r2SCAN predicts that Rb₂NaAsBr₂Cl₄ (I4/mmm) has a volume of 29.8 Å³/atom. r²SCAN+rVV10 predicts that KTl₂OsCl₈ (P2/m) has a volume of 28.8 Å³/atom.